r²SCAN run on tetragonal BaCdSb2 (I4/mmm, tetragonal) finished: volume of the conventional unit cell = 519.7 Å³, number of formula units Z = 4